| Crystal | Symmetry | Method | Result |
|---|---|---|---|
| Nb2Ru3In2 | R-3m | r2SCAN | unscreened Drude ħω_p 3.62 eV; smallest principal value of unscreened ħω_p 3.45 eV; lowest bulk plasmon energy 13.37 eV; solar-weighted absorptance of an optically thick sample 46 %; light transmittance τv of a 10 nm layer 19 %; bandwidth of hyperbolic dispersion 0.00 eV |
| Pd4PtAg3 | C2/m | r2SCAN | unscreened Drude ħω_p 5.05 eV; smallest principal value of unscreened ħω_p 4.75 eV; Q_LSP (−ε′/ε″) at 633 nm 0.62; solar-weighted absorptance of an optically thick sample 32 %; light transmittance τv of a 10 nm layer 27 %; bandwidth of hyperbolic dispersion 0.00 eV |
| GaAu2Ba | Pnma | r2SCAN | unscreened Drude ħω_p 2.62 eV; smallest principal value of unscreened ħω_p 2.09 eV; lowest bulk plasmon energy 10.32 eV; Q_LSP (−ε′/ε″) at 633 nm 0.11; solar-weighted absorptance of an optically thick sample 43 %; light transmittance τv of a 10 nm layer 31 % |
| Ga6Sc2Y | P6/mmm | r2SCAN | unscreened Drude ħω_p 4.88 eV; smallest principal value of unscreened ħω_p 4.48 eV; lowest bulk plasmon energy 14.96 eV; solar-weighted absorptance of an optically thick sample 43 %; light transmittance τv of a 10 nm layer 17 %; bandwidth of hyperbolic dispersion 0.00 eV |
| BiY5Se5 | C2/m | r²SCAN+rVV10 | unscreened Drude ħω_p 3.54 eV; smallest principal value of unscreened ħω_p 3.08 eV; lowest bulk plasmon energy 1.44 eV; width Δ(ħω) of the transparency band above the plasmon 0.53 eV; solar-weighted absorptance of an optically thick sample 65 %; light transmittance τv of a 10 nm layer 74 % |
| Pd15CuZn4 | P4/mmm | r2SCAN | unscreened Drude ħω_p 5.56 eV; smallest principal value of unscreened ħω_p 5.43 eV; Q_LSP (−ε′/ε″) at 633 nm 0.54; solar-weighted absorptance of an optically thick sample 29 %; light transmittance τv of a 10 nm layer 25 %; bandwidth of hyperbolic dispersion 0.00 eV |
| Tl3Sm | Pm-3m | r2SCAN | unscreened Drude ħω_p 6.17 eV; lowest bulk plasmon energy 11.02 eV; Q_LSP (−ε′/ε″) at 633 nm 0.85; solar-weighted absorptance of an optically thick sample 26 %; light transmittance τv of a 10 nm layer 23 %; mean interband ε″ (800–2500 nm) 47 |
| Ca2AuSb | P4/mmm | r²SCAN+rVV10 | unscreened Drude ħω_p 4.09 eV; smallest principal value of unscreened ħω_p 2.25 eV; lowest bulk plasmon energy 11.99 eV; Q_LSP (−ε′/ε″) at 633 nm 0.42; solar-weighted absorptance of an optically thick sample 41 %; light transmittance τv of a 10 nm layer 33 % |
| SnSc2As | Cmcm | r2SCAN | unscreened Drude ħω_p 2.89 eV; smallest principal value of unscreened ħω_p 2.30 eV; lowest bulk plasmon energy 15.76 eV; solar-weighted absorptance of an optically thick sample 55 %; light transmittance τv of a 10 nm layer 28 %; bandwidth of hyperbolic dispersion 0.00 eV |
| CoMgSi2 | Cmcm | r2SCAN | unscreened Drude ħω_p 4.71 eV; smallest principal value of unscreened ħω_p 3.71 eV; lowest bulk plasmon energy 18.85 eV; solar-weighted absorptance of an optically thick sample 49 %; light transmittance τv of a 10 nm layer 20 %; bandwidth of hyperbolic dispersion 0.16 eV |
| Ir4RhNi | P4/mmm | r2SCAN | unscreened Drude ħω_p 8.05 eV; smallest principal value of unscreened ħω_p 7.43 eV; Q_LSP (−ε′/ε″) at 633 nm 0.73; solar-weighted absorptance of an optically thick sample 20 %; light transmittance τv of a 10 nm layer 10 %; bandwidth of hyperbolic dispersion 0.00 eV |
| Au2Mg2LaGe2 | R-3m | r2SCAN | unscreened Drude ħω_p 4.01 eV; smallest principal value of unscreened ħω_p 3.83 eV; lowest bulk plasmon energy 12.17 eV; solar-weighted absorptance of an optically thick sample 50 %; light transmittance τv of a 10 nm layer 23 %; bandwidth of hyperbolic dispersion 0.00 eV |
| Ti5Ta5Mo2 | C2/m | r2SCAN | unscreened Drude ħω_p 3.82 eV; smallest principal value of unscreened ħω_p 3.55 eV; lowest bulk plasmon energy 10.23 eV; Q_LSP (−ε′/ε″) at 633 nm 0.28; solar-weighted absorptance of an optically thick sample 36 %; light transmittance τv of a 10 nm layer 29 % |
| Cu2Ni2Mg7 | C2/m | r2SCAN | unscreened Drude ħω_p 5.01 eV; smallest principal value of unscreened ħω_p 3.95 eV; lowest bulk plasmon energy 11.73 eV; Q_LSP (−ε′/ε″) at 633 nm 0.76; solar-weighted absorptance of an optically thick sample 27 %; light transmittance τv of a 10 nm layer 22 % |
| Pt2PdB2 | Cc | r2SCAN | unscreened Drude ħω_p 4.59 eV; lowest bulk plasmon energy 20.58 eV; solar-weighted absorptance of an optically thick sample 48 %; light transmittance τv of a 10 nm layer 21 %; bandwidth of hyperbolic dispersion 0.00 eV; mean interband ε″ (800–2500 nm) 20 |
| Er4Sb3 | I-43d | r²SCAN+rVV10 | unscreened Drude ħω_p 2.39 eV; lowest bulk plasmon energy 15.75 eV; solar-weighted absorptance of an optically thick sample 53 %; light transmittance τv of a 10 nm layer 43 %; mean interband ε″ (800–2500 nm) 23 |
| InPtLi2 | F-43m | r2SCAN | unscreened Drude ħω_p 7.21 eV; lowest bulk plasmon energy 7.04 eV; Q_LSP (−ε′/ε″) at 633 nm 2.3; solar-weighted absorptance of an optically thick sample 22 %; light transmittance τv of a 10 nm layer 50 %; mean interband ε″ (800–2500 nm) 25 |
| InIrMg2 | P4/mmm | r2SCAN | unscreened Drude ħω_p 6.49 eV; smallest principal value of unscreened ħω_p 5.93 eV; lowest bulk plasmon energy 13.06 eV; Q_LSP (−ε′/ε″) at 633 nm 0.62; solar-weighted absorptance of an optically thick sample 30 %; light transmittance τv of a 10 nm layer 24 % |
| RhNi2 | Cmcm | r2SCAN | unscreened Drude ħω_p 5.69 eV; smallest principal value of unscreened ħω_p 4.96 eV; Q_LSP (−ε′/ε″) at 633 nm 0.51; solar-weighted absorptance of an optically thick sample 28 %; light transmittance τv of a 10 nm layer 15 %; bandwidth of hyperbolic dispersion 0.00 eV |
| AlGa4Ba2Ge3 | P-4m2 | r2SCAN | unscreened Drude ħω_p 4.68 eV; smallest principal value of unscreened ħω_p 1.43 eV; lowest bulk plasmon energy 12.39 eV; solar-weighted absorptance of an optically thick sample 38 %; light transmittance τv of a 10 nm layer 16 %; bandwidth of hyperbolic dispersion 0.02 eV |
| Ga8Ni3Ba3 | Immm | r2SCAN | unscreened Drude ħω_p 3.13 eV; smallest principal value of unscreened ħω_p 2.86 eV; lowest bulk plasmon energy 11.68 eV; Q_LSP (−ε′/ε″) at 633 nm 0.10; solar-weighted absorptance of an optically thick sample 45 %; light transmittance τv of a 10 nm layer 27 % |
| SnCrSeF2 | P4/mmm | r2SCAN | unscreened Drude ħω_p 1.86 eV; smallest principal value of unscreened ħω_p 1.77 eV; lowest bulk plasmon energy 2.53 eV; width Δ(ħω) of the transparency band above the plasmon 0.00 eV; solar-weighted absorptance of an optically thick sample 54 % |
| SnGa6Ag8 | R-3 | r2SCAN | unscreened Drude ħω_p 6.00 eV; smallest principal value of unscreened ħω_p 5.92 eV; lowest bulk plasmon energy 10.36 eV; Q_LSP (−ε′/ε″) at 633 nm 1.3; solar-weighted absorptance of an optically thick sample 19 %; light transmittance τv of a 10 nm layer 19 % |
| Ga3CuIr4Y2 | P-4m2 | r2SCAN | unscreened Drude ħω_p 3.76 eV; smallest principal value of unscreened ħω_p 2.34 eV; lowest bulk plasmon energy 15.58 eV; Q_LSP (−ε′/ε″) at 633 nm 0.08; solar-weighted absorptance of an optically thick sample 41 %; light transmittance τv of a 10 nm layer 22 % |